Calculated properties

tetragonal strontium hafnium oxide in I4/mcm, tetragonal by r²SCAN → net moment 0.00 μB/formula unit
KBaOs2O6 in Fm-3m, cubic by r²SCAN → net moment 0.00 μB/formula unit
W3Sb2O12 in P21/c, monoclinic by HSE06 → net moment 0.00 μB/formula unit
MnFe3 in R-3m, rhombohedral by PBEsol (remark: another spin order may be lower) → net moment 7.08 μB/formula unit
Tl4OF2 in C2/m by r2SCAN+rVV10 → net moment 0.00 μB/formula unit
Cu2HgGeS4 in Pc, monoclinic by HSE06 → net moment 0.00 μB/formula unit
lithium tellurate (Li2TeO4) in P4122, tetragonal by r²SCAN → net moment 0.00 μB/formula unit
Pt4Ni5PdCu2 in I4mm by PBEsol (remark: another spin order may be lower) → net moment 4.17 μB/formula unit
ScGeNbO6 in Pbcn, orthorhombic by r²SCAN → net moment 0.00 μB/formula unit
TiSnO3 in R3m, rhombohedral by r²SCAN → net moment 0.00 μB/formula unit
Fe3PtPd2 in Cmmm by MS1 → net moment 10.27 μB/formula unit
Hf3Ni2Ir3B2 in Pbam by r²SCAN → net moment 1.12 μB/formula unit
ZrMn6GaSn5 in P-6m2, hexagonal by HSE12s (remark: other calculations of this phase find no net moment) → net moment 23.75 μB/formula unit
Pd2Ni5 in C2/m by LDA (remark: another spin order may be lower) → net moment 3.99 μB/formula unit
FeCuSn in P4/nmm, tetragonal by r²SCAN → net moment 0.00 μB/formula unit
CrIrCoSn in F-43m by SOGGA (remark: another spin order may be lower) → net moment 4.00 μB/formula unit
Sc3InS6 in I41/amd, tetragonal by r2SCAN+rVV10 → net moment 0.00 μB/formula unit
Pt2TiO6 in C2/m, monoclinic by r2SCAN+U → net moment 0.00 μB/formula unit
CsScMo2O8 in P-3m1 by r²SCAN → net moment 0.00 μB/formula unit
PdNi3 in P4/mmm, tetragonal by PBE → net moment 2.30 μB/formula unit
barium tungsten oxide-II by r²SCAN → net moment 0.00 μB/formula unit
BaCu(AsO4)F in P212121, orthorhombic by r2SCAN+U (remark: the magnetic order is undecided) → net moment 1.00 μB/formula unit
ThRuAl in P-62m, hexagonal by r²SCAN → net moment 0.00 μB/formula unit
gallium oxide hydroxide (GaO(OH)) in Cmc21, orthorhombic by r²SCAN → net moment 0.00 μB/formula unit